Computed values

1. Nb6GaSn (Pm-3): WC (remark: doubtful: it includes the strain energy of another functional's geometry) ΔE_mix vs. Pm-3n Nb3Sn and Pm-3n Nb3Ga 14.37 meV per atom